r2SCAN predicts that Y₂RuAlC [P4/mmm, #123] has a reflectance at 450 nm of 56 %, a reflectance at 550 nm of 49 %, a reflectance at 633 nm of 50 % and a reflectance at 650 nm of 50 %.